{"formula": "Bi2VLu", "sg": "I4/mmm", "xc": "r2SCAN+rVV10", "volume of the conventional unit cell (Z = 4) [Å³]": 419.2, "volume per atom [Å³]": 26.20}
{"formula": "CdMgGe2P3As", "sg": "P1", "xc": "PET-OMAD-S (machine-learned potential)", "volume of the conventional unit cell (8 atoms) [Å³]": 181.1, "volume per atom [Å³]": 22.64}
{"formula": "CdCl2 (cadmium chloride)", "sg": "P42/mnm", "xc": "DFT-r2SCAN", "volume of the unit cell (6 atoms) [Å³]": 152.8, "volume per atom [Å³]": 25.47}
{"formula": "Al12Si", "sg": "Im-3", "xc": "DFT-PBEsol", "cell volume (26 atoms) [Å³]": 434.2}
{"formula": "HgF2 (mercuric fluoride)", "sg": "Fm-3m", "xc": "r2SCAN+D4", "unit cell volume (12 atoms) [Å³]": 169.6}
{"formula": "ZrCr2Pd9", "sg": "P4/mmm", "xc": "PET-OMat-S (machine-learned potential)", "unit cell volume (Z = 1) [Å³]": 184.4}
{"formula": "Ga3P2As", "sg": "C222", "xc": "DFT-r2SCAN", "unit cell volume [Å³]": 505.0, "number of formula units Z": 4}
{"formula": "In3PAs2", "sg": "I-4m2", "xc": "DFT (LDA)", "cell volume V (12 atoms) [Å³]": 320.5}